DFT-PBEsol predicts that Cd2 Hg8 S1 Se3 Te6 in #6 has a cell volume V of 637.4 Å³ and a number of formula units Z of 1. DFT-r2SCAN gives Ge1 Pt2 in #139 a cell volume V (6 atoms) of 99.72 Å³. r2SCAN+D3 predicts that Ca2 N4 Sn1 Zr1 in #13 has a cell volume V (Z = 2) of 209.3 Å³. rVV10 gives F3 P1 Y2 in #65 a cell volume V of 290.3 Å³ and a number of formula units Z of 2. HSEsol gives NiAs-type MgTe in #194 a cell volume V (4 atoms) of 102.3 Å³. PET-MAD-S 1.6 (machine-learned potential) gives Cl5 Fr2 K3 in #12 a cell volume V (Z = 2) of 753.6 Å³. r2SCAN+D3(BJ) predicts that In2 Te3 in #12 has a cell volume V (10 atoms) of 308.9 Å³. DFT-r2SCAN predicts that clausthalite (PbSe) has a cell volume V of 235.1 Å³ and a number of formula units Z of 4. DFT-r2SCAN predicts that Cu3 Ni1 O6 Pd2 in #53 has a cell volume V of 266.2 Å³, a number of formula units Z of 2 and a volume per atom of 11.09 Å³. DFT-r2SCAN predicts that scheelite-type BaWO4 has a cell volume V of 404.2 Å³ and a number of formula units Z of 4. DFT-r2SCAN predicts that Ca3 Fe3 La2 O12 in #2 has a cell volume V (Z = 1) of 243.4 Å³ and a volume per atom of 12.17 Å³. r2SCAN+U gives Al1 Cr3 O6 in #164 a cell volume V of 413.2 Å³, a number of formula units Z of 4 and a volume per atom of 10.33 Å³. MS2 gives monoclinic NiP2 in C2/c a cell volume V (12 atoms) of 173.6 Å³ and a volume per atom of 14.47 Å³. DFT-r2SCAN gives Ga1 Zn2 in #164 a cell volume V of 46.56 Å³ and a number of atoms in the cell of 3. rev-vdW-DF2 gives alpha-SnSe in Pnma a cell volume V of 217.9 Å³ and a number of atoms in the cell of 8. DFT-r2SCAN gives Co1 N2 Sn2 in #139 (remark: doubtful) a cell volume V of 151.4 Å³, a number of atoms in the cell of 10 and a volume per atom of 15.14 Å³. DFT-r2SCAN gives C3 Sc4 in #220 a cell volume V of 375.8 Å³ and a number of formula units Z of 4. DFT-PBEsol predicts that AuCu5I6 in P3m1 has a cell volume V of 331.3 Å³, a number of formula units Z of 1 and a volume per atom of 27.61 Å³. DFT-r2SCAN gives Co3 Ni1 Ti4 in #166 a cell volume V (hexagonal axes) of 321.4 Å³, a number of atoms in the cell of 24 and a volume per atom of 13.39 Å³. DFT-PBEsol gives cubic AlN in #216 a cell volume V (8 atoms) of 83.84 Å³. MACE-MPA-0 (machine-learned potential) predicts that Cs1 F6 Re1 in #166 has a cell volume V (hexagonal axes, 24 atoms) of 492.7 Å³ and a volume per atom of 20.53 Å³. PET-OMat-S (machine-learned potential) predicts that Cd1 K1 Rb1 S2 in #119 has a cell volume V of 320.7 Å³ and a number of formula units Z of 2. DFT-r2SCAN predicts that Ge1 P4 Sn1 Zn2 in #1 has a cell volume V of 508.9 Å³ and a number of formula units Z of 3. SevenNet-0 (machine-learned potential) predicts that Au1 Ca2 Cu1 P2 in #187 has a cell volume V (Z = 1) of 119.7 Å³ and a volume per atom of 19.95 Å³. DFT-r2SCAN predicts that orthorhombic OsB2 in Pmmn has a cell volume V of 55.17 Å³ and a number of formula units Z of 2. OFR2 gives SrYAl4 in I-4m2 a cell volume V (Z = 2) of 292.4 Å³. DFT-PBEsol predicts that In2 Mg1 O6 Ti1 in #123 has a cell volume V (10 atoms) of 114.3 Å³. PET-OMat-S (machine-learned potential) predicts that C2 Ti1 V1 in #123 has a cell volume V (4 atoms) of 38.20 Å³. DFT-PBEsol predicts that NaAg4Sb2 in R-3m has a cell volume V (hexagonal axes) of 459.5 Å³ and a number of formula units Z of 3. r2SCAN+D3(BJ) predicts that Nb6 S1 Se3 in #38 has a cell volume V of 376.2 Å³ and a number of atoms in the cell of 20. DFT-r2SCAN gives 1T-SiTe2 in P-3m1 a cell volume V of 88.20 Å³ and a number of atoms in the cell of 3. MACE-MPA-0 (machine-learned potential) predicts that La1 Ni1 O3 in #74 has a cell volume V of 237.9 Å³ and a number of atoms in the cell of 20.